Task: estimate the DFT-PBEsol result for Ag₆Co₂Ti₃Zr₅ in I4mm.
Answer: volume of the unit cell (32 atoms) 548.8 Å³

Q: What does B3LYP give for LiAlTe2 in I-42d?
A: The volume of the unit cell (Z = 4) is 498.2 Å³.

Task: estimate the GFN1-xTB (tight binding) result for ordered GaP₀.₅As₀.₅ in P3m1.
Answer: volume of the unit cell 92.69 Å³ and number of atoms in the cell 4

Task: estimate the DFT-PBEsol result for Ca₂GaPt₂Sn₃ in Cm.
Answer: volume of the unit cell 342.4 Å³, number of atoms in the cell 16 and volume per atom 21.40 Å³

Task: estimate the DFT (r2SCAN) result for Ba₂MgO₆U in Fm3̄m.
Answer: volume of the unit cell (40 atoms) 590.8 Å³

Q: What does DFT-PBEsol give for BeHg₂Te₄Zn in R3m?
A: The volume of the unit cell (hexagonal axes, 24 atoms) is 713.0 Å³.

Task: estimate the DFT (r2SCAN) result for F₅K in I4₁/amd.
Answer: volume of the unit cell 358.4 Å³ and number of atoms in the cell 24

Q: What does PET-OMat-S (machine-learned potential) give for NiScSi₂Ti in C2/m?
A: The volume of the unit cell is 301.5 Å³, the number of atoms in the cell is 20 and the volume per atom is 15.07 Å³.

Q: What does rev-vdW-DF2 give for TaW3SSe7 in P3m1?
A: The volume of the unit cell (Z = 1) is 247.2 Å³.

Q: What does SevenNet-0 (machine-learned potential) give for Cl₆CsNaW in P312?
A: The volume of the unit cell (Z = 1) is 316.6 Å³ and the volume per atom is 35.18 Å³.

Q: What does DFT (r2SCAN) give for CsSe₂V in C2/c?
A: The volume of the unit cell (16 atoms) is 560.1 Å³.

Q: What does MACE-MPA-0 (machine-learned potential) give for B₆BiP₃Sb₂ in P3m1?
A: The volume of the unit cell is 184.5 Å³ and the number of formula units Z is 1.

Q: What does DFT (r2SCAN) give for O₈SnSr₂Ti₂ in C2/m?
A: The volume of the unit cell (26 atoms) is 362.4 Å³.

Q: What does MACE-MPA-0+D3(BJ) (machine-learned potential) give for HfSe₈SiTiZr in I4̄?
A: The volume of the unit cell (Z = 2) is 526.9 Å³.

Q: What does MACE-MPA-0 (machine-learned potential) give for C₄HfMoNb₂ in C2/m?
A: The volume of the unit cell is 182.9 Å³, the number of formula units Z is 2 and the volume per atom is 11.43 Å³.

Task: estimate the DFT-PBEsol result for C₂NbSc in R3̄m.
Answer: volume of the unit cell (hexagonal axes) 137.8 Å³, number of atoms in the cell 12 and volume per atom 11.48 Å³